## m-HfO$_2$, Y-S pair (Y$_\text{Hf}$–S$_\text{O}$)
r2SCAN meta-GGA results
remark: S_O–Y_Hf(+7) may not be converged; the host may rearrange around S_O–Y_Hf(+5); S_O–Y_Hf(+5) may not be converged; a level of S_O–Y_Hf may be missing
transition level ε(7+/5+) measured from the VBM: -0.36 eV

## Fr2NaAsO4 (space group P21/m)
r2SCAN with spin–orbit coupling results
valence-band spin splitting: 0.00 meV
coefficient α of the SOC-induced valence-band spin splitting: 0.00 eV Å
spin-splitting energy ΔE (CB): 0.00 meV
conduction-band spin-splitting coefficient α: 0.00 eV Å

## Ti$_3$V$_2$Sb(PO$_4$)$_6$ (space group R3, rhombohedral)
r2SCAN+U results
closest P–O contact distance: 1.50 Å
closest Ti–O contact distance: 1.88 Å
closest V–O contact distance: 2.13 Å
closest Sb–O contact distance: 2.22 Å

## Ta$_2$AgAl (space group I4/mmm, tetragonal)
HSE06 hybrid DFT results
V/N: 16.9 Å3/atom

## AgBiF$_4$ (space group P4/mmm, tetragonal)
r2SCAN meta-GGA results
effective mass of electrons: 0.51 m₀

## Ga$_4$TiO$_8$ (space group C2/m, monoclinic), substitutional N impurity at the O site (N$_\text{O}$), Wyckoff site 4i, x = 0.35, y = 0, z = 0.54
r2SCAN with HSE06 band edges results
no. of unpaired e⁻ (charge +1): 2
no. of unpaired e⁻ (charge 0): 1
no. of unpaired e⁻ (charge -1): 0.00

## Ba$_5$Bi$_3$F (space group I4/mcm, tetragonal)
r2SCAN+rVV10 results
hole effective mass in the ab plane: 0.39 m₀
hole mass parallel to the c-axis: 2.0 m₀

## VNi$_3$Rh (space group Cm, monoclinic)
r2SCAN meta-GGA results
remark: metallic, and in good metals electrons carry most of the heat
ratio of bulk to shear moduli (K/G): 2.43
speed of sound (longitudinal): 6.19 km s⁻¹
transverse speed of sound: 3.19 km s⁻¹
mean acoustic wave velocity: 3.57 km s⁻¹
θ$_{Debye}$: 470 K
minimum lattice thermal conductivity κ$_{min}$: 1.4 W m-1 K-1